DFT results

| compound | space group | theory | result |
|---|---|---|---|
| Li5CrCl8 | Cmmm, no. 65 | r²SCAN+U | minimum Cr–Cl interatomic distance 2.36 Å; minimum Li–Cl interatomic distance 2.47 Å |
| TiV5Ir2 | P-4m2, no. 115 | DFT (r2SCAN) | V–V nearest-neighbor distance 2.38 Å; minimum Ti–V interatomic distance 2.40 Å; minimum V–Ir interatomic distance 2.67 Å |
| CrPt2Au | P4/mmm, no. 123 | DFT (r2SCAN) | minimum Cr–Pt interatomic distance 2.79 Å; minimum Pt–Au interatomic distance 2.79 Å |
| Sr2YScS4 | P2/m, no. 10 | DFT (r2SCAN) | minimum Sc–S interatomic distance 2.70 Å; minimum Y–S interatomic distance 2.76 Å; minimum Sr–S interatomic distance 2.92 Å |
| TlNb3VCl11 | Pnma, no. 62 | r²SCAN+U | minimum Nb–Cl interatomic distance 2.44 Å; minimum V–Cl interatomic distance 2.46 Å; minimum Tl–Cl interatomic distance 3.24 Å |
| Mg3Ag8 | C2/m | DFT (r2SCAN) | minimum Mg–Ag interatomic distance 2.87 Å; Ag–Ag nearest-neighbor distance 2.88 Å |
| Cu3Co3Te2O16 | P1, no. 1 | r²SCAN+U | minimum Co–O interatomic distance 1.84 Å; minimum Cu–O interatomic distance 1.84 Å; minimum Te–O interatomic distance 1.90 Å |
| MgRuBi | I4/mmm, no. 139 | DFT (r2SCAN) | minimum Mg–Ru interatomic distance 2.69 Å; minimum Ru–Bi interatomic distance 2.82 Å |
| YSbSe | I4/mmm, no. 139 | r²SCAN+rVV10 | Sb–Sb nearest-neighbor distance 2.91 Å; minimum Y–Se interatomic distance 2.91 Å |
| Sr5Ge7 | P-62m | DFT (r2SCAN) | Ge–Ge nearest-neighbor distance 2.56 Å; minimum Sr–Ge interatomic distance 3.08 Å |
| Fe2Co5Ir | I4/mmm, no. 139 | DFT (r2SCAN) | minimum Fe–Co interatomic distance 2.43 Å; Co–Co nearest-neighbor distance 2.52 Å; minimum Co–Ir interatomic distance 2.52 Å |
| PdPtGe2 | P2_1/m, no. 11 | DFT (r2SCAN) | minimum Pd–Ge interatomic distance 2.49 Å; minimum Pt–Ge interatomic distance 2.49 Å |
| ZrIr2Cu | P4/mmm, no. 123 | DFT (r2SCAN) | minimum Ir–Cu interatomic distance 2.75 Å; minimum Zr–Ir interatomic distance 2.75 Å |
| TlSbO2 | C2/c, no. 15 | r²SCAN+rVV10 | minimum Sb–O interatomic distance 2.01 Å; minimum Tl–O interatomic distance 2.59 Å |
| Pt2AgZn2 | P4/mbm, no. 127 | DFT (r2SCAN) | minimum Pt–Zn interatomic distance 2.55 Å; Ag–Ag nearest-neighbor distance 2.83 Å |
| Y2Rh3IrSi4 | P-4m2, no. 115 | DFT (r2SCAN) | minimum Ir–Si interatomic distance 2.39 Å; minimum Rh–Si interatomic distance 2.39 Å; minimum Y–Si interatomic distance 3.11 Å |
| AuSbSe | Pmn2_1, no. 31 | r²SCAN+rVV10 | minimum Sb–Se interatomic distance 2.60 Å; minimum Au–Se interatomic distance 2.62 Å |
| MgPaF6 | I4/m, no. 87 | DFT (r2SCAN) | minimum Mg–F interatomic distance 1.98 Å; minimum Pa–F interatomic distance 2.20 Å |
| La4CBiSb | Cmcm, no. 63 | r²SCAN+rVV10 | minimum La–C interatomic distance 2.39 Å; minimum La–Sb interatomic distance 3.29 Å; minimum La–Bi interatomic distance 3.38 Å |
| Cs2Mg3SnAs4 | Cm, no. 8 | r²SCAN+rVV10 | minimum Mg–As interatomic distance 2.58 Å; minimum Sn–As interatomic distance 2.61 Å; minimum Cs–As interatomic distance 3.57 Å |
| Ni6GaAl | P4/mmm | DFT (r2SCAN) | minimum Ni–Al interatomic distance 2.49 Å; Ni–Ni nearest-neighbor distance 2.49 Å; minimum Ni–Ga interatomic distance 2.50 Å |
| CeCu6O8Cl | Fm-3m, no. 225 | DFT (r2SCAN) | minimum Cu–O interatomic distance 1.92 Å; minimum Ce–O interatomic distance 2.32 Å; minimum Cu–Cl interatomic distance 3.28 Å |
| barium pentafluoroaluminate (BaAlF5) | C2/c, no. 15 | DFT (r2SCAN) | minimum Al–F interatomic distance 1.78 Å; minimum Ba–F interatomic distance 2.69 Å |
| Pb2TmSbO6 | C2/c, no. 15 | DFT (r2SCAN) | minimum Sb–O interatomic distance 1.99 Å; minimum Tm–O interatomic distance 2.17 Å; minimum Pb–O interatomic distance 2.47 Å |
| CaAgIn2 | Cmcm, no. 63 | DFT (r2SCAN) | minimum Ag–In interatomic distance 2.85 Å; minimum Ca–Ag interatomic distance 3.13 Å |
| Mn2Zn6Al | Fmmm, no. 69 | DFT (r2SCAN) | Zn–Zn nearest-neighbor distance 2.64 Å; minimum Mn–Al interatomic distance 2.67 Å |
| La6Mg2CO | Fm-3m, no. 225 | DFT (r2SCAN) | minimum La–C interatomic distance 2.59 Å; minimum La–O interatomic distance 2.63 Å; minimum La–Mg interatomic distance 3.69 Å |
| Ca4SbAsN | Cmcm, no. 63 | r²SCAN+rVV10 | minimum Ca–N interatomic distance 2.34 Å; minimum Ca–As interatomic distance 3.08 Å; minimum Ca–Sb interatomic distance 3.10 Å |
| La2TaON3 | Immm | DFT (r2SCAN) | minimum Ta–O interatomic distance 1.99 Å; minimum Ta–N interatomic distance 2.03 Å; minimum La–N interatomic distance 2.39 Å |
| Tl4TmY3S8 | R-3m | r²SCAN+rVV10 | minimum Tm–S interatomic distance 2.71 Å; minimum Y–S interatomic distance 2.74 Å; minimum Tl–S interatomic distance 3.20 Å |
| Mg2CoGa3 | P6_3/mmc, no. 194 | DFT (r2SCAN) | minimum Co–Ga interatomic distance 2.50 Å; minimum Mg–Ga interatomic distance 2.88 Å |
| Fe3Ir | P4/mmm, no. 123 | DFT (r2SCAN) | Fe–Fe nearest-neighbor distance 2.51 Å; minimum Fe–Ir interatomic distance 2.58 Å |